Calculated properties

Ca2Ni4SnGe3 (space group P-4m2, #115) by r2SCAN → calculated band gap with spin-orbit coupling 0.00 eV
TaPt3 on AlGaN2(000-1) by r2SCAN → interface energy 2.25 J/m²
Y2FeIr4Si3 (space group P-4m2, #115) by r²SCAN+SOC → magnetic anisotropy constant 5.65 MJ/m³, magnetic anisotropy energy 5.9 meV per magnetic atom
Tm6UO12 (space group R-3), Tm on U's site by r²SCAN with HSE06 band edges (remark: further charges may be stable) → unpaired electrons outside 4f shells (charge -1) 0.00, unpaired electrons outside 4f shells (charge -2) 1, unpaired electrons outside 4f shells (charge -3) 0.00
Os(0001) on a MoN(10−11) substrate by r²SCAN+rVV10 → work of separation 4.66 J/m², work of adhesion (at most twice the metal's surface energy) 4.66 J/m², contact angle 73.9 degrees, spacing 1.94 Å
zinc-blende GaN (space group F-43m) by PBEsol, with the gap widened to HSE06's → electronic permittivity with the gap widened to HSE06's 5.1, static permittivity with the gap widened to HSE06's 9.5
Ag2InGaTe2Se2 (space group C2), electrons by r²SCAN+SOC (remark: The undoped crystal's own electrons and holes change the coefficient by 10 μV/K or more up to 10¹⁸ per cm³ at 900 K, and the second set's often at heavier doping and lower temperature too. Those values hang on the gap, and on giving electrons and holes the same relaxation time. r2SCAN usually makes a gap too narrow. HSE06 gives these bands a gap of 0.99 eV) → Seebeck coefficient at 300 K (doping 1e+18 per cm³) -180 μV/K, Seebeck coefficient at 300 K (doping 1e+19 per cm³) -60 μV/K
NiCu3 (space group Pm-3m, #221) by Meep, on r²SCAN → wire-grid extinction ratio at 365 nm 21.7 dB, wire-grid transmittance at 365 nm 66 %
rock-salt calcium selenide (space group Fm-3m, #225), Na-for-Ca substitution (Na_Ca), growth conditions most conducive to defect formation by r²SCAN+rVV10 with HSE06 band edges (remark: further charges may be stable) → formation energy with Fermi level at valence band top (charge +1) 1.82 eV, formation energy with Fermi level at valence band top (charge 0) 0.87 eV, formation energy with Fermi level at valence band top (charge -1) 1.13 eV
(SBr3)(AsF6) (space group P21/c, #14) by r²SCAN+rVV10 → energy above hull 0.0 meV/atom, cohesive energy 2.96 eV/atom, density 3.65 g/cm³
CoNiPd2 (space group I4/mmm, #139) by PBEsol+DMFT at 600 K with a fixed double counting → magnetic ions' share of the states at the poorer edge of the gap by DMFT, taken as 0 if there is no gap or a wide band sets it 0.00 %, mean lasting moment of the Co atoms by DMFT 1.84 μB
MgRuAl11 (space group C2/m) by r2SCAN → width of hyperbolic range 0.00 eV, mean interband ε2 from 800 to 2500 nm 77
Mo3Al8 (space group C2/m) by WC → density of states within about 0.4 eV of the Fermi level 0.202 states/eV per atom
Pb6S2SeTe3 (space group C2/m, #12) by rMGGAC → median energy of the optical transitions 3.014 eV
ZnSbS3 (space group C2/m, #12) by r²SCAN+rVV10+SOC → electron effective mass 0.60 m_e
CoPt3 (space group Pmmm, #47) by r2SCAN → states at Fermi level with spin-orbit coupling 0.91 per eV per atom, cohesive energy with spin-orbit coupling 5.09 eV/atom